Calculated properties

Ag2NiF5 (Pbam) by HSE06 => calculated energy gap for one spin direction 4.38 eV
TiIrPtGa (I-4m2) by r2SCAN => elastic constant C11 317 GPa, elastic constant C12 222 GPa, elastic constant C13 162 GPa, elastic constant C33 389 GPa, elastic constant C44 86.4 GPa, elastic constant C66 190 GPa